{"compound": "ZnAu5Ag6", "space_group": "Immm, no. 71", "method": "r2SCAN", "mean ε2 over 800–2500 nm (interband only, no Drude term)": 15}